Simulation summary

the study of adsorption in the RPA (on RPBE's orbitals and structures) predicts that the (110) facet of Al1 Au5 Ca1 (space group I4̄m2) has an energy of CO on one atom less that at its best other site, in the RPA of -0.38 eV.